First-principles data

compound; space group; method; remark; static ε_r
Sm2SCl4; C2/c; DFT (r2SCAN); -; 11.8
barium monoferrite; Cmc21; r2SCAN+U, with HSE06's ε∞; -; 11.1
In2AlGaTe6; P1; DFT-PBEsol; doubtful; 15.4
Zn4Te3S; Pmn21; r2SCANh; -; 9.7